formula; space group; theory; result
NbO(SeO3)F; P21/m; r2SCAN+rVV10; "conventional cell volume 203.0 Å³; number of formula units Z 2"
ScInGa2O6; P-3m1; DFT (PBE); conventional cell volume (10 atoms) 117.7 Å³
Mg10(CN2)9BrCl; P-3m1; r2SCAN+rVV10; "conventional cell volume (Z = 2) 914.9 Å³; volume per atom 11.73 Å³"
ThNiIn; P-62m; MACE-MPA-0 (machine-learned potential); "conventional cell volume 195.3 Å³; number of formula units Z 3; volume per atom 21.70 Å³"
SiAsH; Pna21; r2SCAN meta-GGA; conventional cell volume (12 atoms) 195.8 Å³
ZrAg2Au; I4/mmm; MACE-MPA-0 (machine-learned potential); "conventional cell volume 147.9 Å³; number of formula units Z 2"
Be2Zn2Se3Te; R3m; r2SCAN meta-GGA; "conventional cell volume (hexagonal axes) 512.8 Å³; number of formula units Z 3; volume per atom 21.37 Å³"
Cs2ZrBr3Cl3; P1; r2SCAN meta-GGA; conventional cell volume (Z = 1) 307.3 Å³